Computed values

crystal & space group & method & remark & result \\
\hline
Rb$_2$SrV$_4$O$_{12}$ & P4/nbm, no. 125 & r²SCAN & - & volume of the conventional unit cell 671.8 Å³; number of formula units Z 2 \\
lutetium orthoniobate (LuNbO$_4$) & P2/c, no. 13 & r²SCAN & - & volume of the conventional unit cell (Z = 2) 141.4 Å³ \\
PtAsP & P2$_1$3, no. 198 & r²SCAN & - & volume of the conventional unit cell 201.8 Å³; number of atoms in the cell 12; volume per atom 16.82 Å³ \\
CaLaMn$_2$Si$_2$ & P4mm, no. 99 & r²SCAN & - & volume of the conventional unit cell 128.6 Å³; number of formula units Z 1 \\
Na$_2$CuPS$_4$ & I$\bar{4}$, no. 82 & HSEsol & - & volume of the conventional unit cell 327.6 Å³; number of atoms in the cell 16 \\
Ca$_3$Fe$_2$O$_5$Cl$_2$ & I4/mmm, no. 139 & GGA-PBEsol & doubtful & volume of the conventional unit cell (24 atoms) 325.8 Å³; volume per atom 13.58 Å³ \\
Ba$_2$Rh & P6$_3$mc, no. 186 & PET-OMat-S (machine-learned potential) & - & volume of the conventional unit cell 268.6 Å³; number of formula units Z 2 \\
AcTcGe$_3$ & Pm$\bar{3}$n, no. 223 & r²SCAN & - & volume of the conventional unit cell (40 atoms) 828.4 Å³ \\
trimanganese silicide (Mn$_3$Si) & Pm$\bar{3}$n, no. 223 & GGA-PBEsol & - & volume of the conventional unit cell (8 atoms) 85.20 Å³ \\
CoNi$_2$Ge$_6$ & Immm, no. 71 & PET-OMat-S (machine-learned potential) & - & volume of the conventional unit cell (18 atoms) 276.3 Å³ \\
PdSn & P6/mmm, no. 191 & r²SCAN & - & volume of the conventional unit cell (6 atoms) 123.6 Å³ \\